DFT results

| Formula | Symmetry | System | Functional | Result |
|---|---|---|---|---|
| Ba3 S2 Te1 | P3̄m1 | n-type conduction | r2SCAN+SOC | maximum PF/τ at 300 K 10 ×10¹⁰ W/(m K² s); maximum PF/τ at 600 K 29 ×10¹⁰ W/(m K² s); maximum PF/τ at 900 K 49 ×10¹⁰ W/(m K² s) |
| Cs1 F3 Na2 | Immm | - | r2SCAN+rVV10 | formation energy -2.93 eV per atom |